## PtCu6 (space group R-3m)
DFT-PBEsol results
volume of the unit cell (hexagonal axes, 21 atoms): 254.2 Å³